compound; symmetry; functional; result
Au₂CdGePt₂; P6̄m2; MACE-MPA-0 (machine-learned potential); unit cell volume (6 atoms) 105.4 Å³
Mg₃O₆Sc₂; R3m; HSEsol; volume of the unit cell (hexagonal axes, 33 atoms) 391.8 Å³
MgNiBi; P4/nmm; DFT (r2SCAN); "cell volume (6 atoms) 118.0 Å³; volume per atom 19.66 Å³"
Rb4SiO4; P-1; DFT (r2SCAN); "unit cell volume (18 atoms) 361.8 Å³; volume per atom 20.10 Å³"
zircon-type LaO₄V; -; DFT (r2SCAN); unit cell volume (Z = 4) 364.7 Å³
Ag₂BeSe₄Sn; I4̄; DFT-PBEsol; "unit cell volume 380.8 Å³; number of formula units Z 2; volume per atom 23.80 Å³"
F₂LiNa; R3̄m; DFT (r2SCAN); "unit-cell volume (hexagonal axes) 120.1 Å³; number of atoms in the cell 12; volume per atom 10.01 Å³"
In2O3; Pnma; DFT (r2SCAN); "unit-cell volume (20 atoms) 237.2 Å³; volume per atom 11.86 Å³"
Cd2Zn3Se2Te3; R3m; DFT-PBE; "cell volume (hexagonal axes) 889.2 Å³; number of formula units Z 3; volume per atom 29.64 Å³"
As₂Au₅Ba₂Sb; P4̄m2; DFT (r2SCAN); cell volume (10 atoms) 252.3 Å³
Al₂CoRh; P4/mmm; DFT-PBE; volume of the conventional unit cell (Z = 1) 50.77 Å³
KAgPuBr5; C2/c; r2SCAN+U; "unit-cell volume 1169 Å³; number of formula units Z 4"
CSi3; Pmn21; PET-OMAD-S (machine-learned potential); "cell volume 114.4 Å³; number of atoms in the cell 8; volume per atom 14.30 Å³"
Ag2PbHfO4; P-3m1; MACE-MPA-0 (machine-learned potential); cell volume V (8 atoms) 129.8 Å³
Ta; Im-3m; EAM (force field); "unit cell volume 36.07 Å³; number of atoms in the cell 2"
Ba₄LiNb₃O₁₂; Im3̄m; DFT (r2SCAN); "cell volume V (40 atoms) 555.8 Å³; volume per atom 13.90 Å³"